Task: estimate the HSE06+D3(BJ) result for InGaAl4Te6 (#8).
Answer: cell volume V (Z = 2) 718.1 Å³

Task: estimate the GGA-PBEsol result for AgAl (P63/mmc).
Answer: unit cell volume (Z = 2) 65.02 Å³ and volume per atom 16.26 Å³

Task: estimate the PET-OMat-S (machine-learned potential) result for Ge3Sn3N8 (#6).
Answer: volume of the conventional unit cell (14 atoms) 204.7 Å³

Q: What does GGA-PBE give for K3CuGe4 (P-4m2)?
A: The volume of the unit cell is 247.2 Å³, the number of atoms in the cell is 8 and the volume per atom is 30.90 Å³.